DFT results

Calculations on AlZnAu2Ba (space group I-4m2) with r2SCAN yield a Vzz at the Ba nucleus of 2.65 ×10²¹ V/m², a (Vxx − Vyy)/Vzz at the Ba site of 0.00, an absolute value of the nuclear quadrupole coupling constant of barium of 15.1 MHz, a Ba NQR frequency ν_NQR (highest line) of 7.56 MHz, a Vzz at the Zn nucleus of 2.65 ×10²¹ V/m² and a (Vxx − Vyy)/Vzz at the Zn site of 0.00.